DFT results

Formula & Space group & System & Theory & Calculated band gap [eV] \\
\hline
AgAu₅Bi & #123 & - & r2SCAN & 0.0 \\
ZnSb₂ & #14 & - & HSE06 & 0.9 \\
CaFe2Si2 & Fmmm & - & BEEF-vdW & 0.0 \\
K₂IF₅ & #2 & - & HSE06 & 4.5 \\
Ca₂Au₃Bi & #25 & - & r2SCAN & 0.0 \\
MgLa2Al & P4/mmm & - & HISS & 0.0 \\
TaPt4 & I4/m & - & LDA & 0.0 \\
C₁₄H₁₅BrN₂O & #2 & - & HSE06 & 4.2 \\
ZnCrO₄ & #82 & - & HSE06 & 3.9 \\
Ba₂La₂NaAgS₆ & #38 & - & PBE0 & 3.5 \\
InBi & #225 & - & HSE06 & 0.0 \\
Be2STe & I-42d & +3.6% biaxial strain in the (001) plane & PBEsol & 1.7 \\
ordered Cd₀.₅Zn₀.₅S & #156 & +1% biaxial strain in the (0001) plane & PBE0@PBE & 3.2 \\
C9H11NO3S & P21/m & - & HSE06 & 3.8 \\
ZnAgCu & #107 & - & HISS+SOC & 0.0 \\
HfSc3Ta4Ga4 & I4mm & -3% uniaxial strain along [100] & PBEsol & 0.0 \\